r²SCAN predicts that triclinic La2SiO7C [P-1] has a distance to the next valence band of 0.15 eV. r²SCAN predicts that cubic ordered BaHf0.5Zr0.5O3 [Fm-3m] has a distance to the next valence band of 0.00 eV. r²SCAN predicts that monoclinic TiRbCsO3 [C2/c] has a distance to the next valence band of 0.07 eV. r²SCAN predicts that monoclinic VSr2N3 [C2/c] has a distance to the next valence band of 0.00 eV. r²SCAN predicts that monoclinic Sr2CN2Cl2 [C2/m] has a distance to the next valence band of 0.00 eV. r²SCAN gives monoclinic ordered In0.5GaAl0.5O3 [C2/c] a distance to the next valence band of 0.30 eV. r2SCAN+rVV10 predicts that monoclinic C14H8Br2F2O2 [P2_1/c] has a distance to the next valence band of 0.00 eV. r2SCAN+rVV10 predicts that monoclinic C10H11BrO [P2_1] has a distance to the next valence band of 0.00 eV.